Computed values

When VLi4Cl6F (space group R3m) is calculated with r2SCAN+U, the distance to the convex hull is 47 meV atom⁻¹ and the D_calc is 2.00 g/cm3.
We ran r2SCAN meta-GGA on niobia (space group P1) and found that its distance to the convex hull is 0.0 meV atom⁻¹, its E_coh per atom is 6.75 eV per atom and its D_calc is 4.46 g/cm3. Experimentally, Nb2O5 (phase not stated) has a cohesive energy of 6.79 eV per atom and a density of 4.47 g/cm³ (given as specific gravity).
When Rb3HS (space group P-1) is calculated with r2SCAN+rVV10, the distance to the convex hull is 60 meV atom⁻¹, the E_coh per atom is 2.37 eV per atom and the D_calc is 2.87 g/cm3.
When W2NdRbO8 (space group C2/c) is calculated with r2SCAN meta-GGA (remark: 4f levels left out), the distance to the convex hull is 0.0 meV atom⁻¹, the D_calc is 7.14 g/cm3 and the formation energy per atom including spin-orbit coupling is -2.731 eV per atom.
When C15H15F3N2O2S (space group P-1) is calculated with r2SCAN+rVV10, the distance to the convex hull is 235 meV atom⁻¹, the E_coh per atom is 4.87 eV per atom and the D_calc is 1.57 g/cm3.
We ran r2SCAN+rVV10 on Tl5At2Br3 (space group C2/m) and found that its distance to the convex hull is 39 meV atom⁻¹, its D_calc is 7.13 g/cm3 and its formation energy per atom including spin-orbit coupling is -0.663 eV per atom.
When K2NaInBr4 (space group P2/m) is calculated with r2SCAN+rVV10, the distance to the convex hull is 42 meV atom⁻¹, the E_coh per atom is 3.03 eV per atom and the D_calc is 3.37 g/cm3.
We ran r2SCAN+rVV10 on Rb5H4At (space group C2/m) and found that its distance to the convex hull is 47 meV atom⁻¹, its D_calc is 3.28 g/cm3 and its formation energy per atom including spin-orbit coupling is -0.457 eV per atom.
We ran r2SCAN+U+rVV10 on Rb2MnBr4 (space group P21/m) and found that its distance to the convex hull is 22 meV atom⁻¹ and its D_calc is 3.67 g/cm3.
We ran r2SCAN meta-GGA on Y3O3Te (space group R-3) and found that its distance to the convex hull is 107 meV atom⁻¹, its E_coh per atom is 6.45 eV per atom, its D_calc is 5.34 g/cm3 and its formation energy per atom including spin-orbit coupling is -3.137 eV per atom.
We ran r2SCAN meta-GGA on NaPuO5C (space group P6_3/mmc) and found that its distance to the convex hull is 13 meV atom⁻¹, its E_coh per atom is 5.63 eV per atom, its D_calc is 5.85 g/cm3 and its formation energy per atom including spin-orbit coupling is -2.374 eV per atom.
We ran r2SCAN+rVV10 on GdSeCl (space group Pmmn) and found that its distance to the convex hull is 40 meV atom⁻¹, its E_coh per atom is 5.13 eV per atom and its D_calc is 5.15 g/cm3.